Sc6SbAs2P3 (space group C2/m, No. 12) by HSE06 → calculated band gap 0.00 eV
MgIr2P2 (space group P3221, No. 154) by HSE06 → calculated band gap 0.34 eV
Rb7Cu3O8 (space group P1, No. 1) by HSE06 → calculated band gap 2.62 eV
PaPuO4 (space group I41/amd, No. 141) by r2SCAN+U → calculated band gap 0.76 eV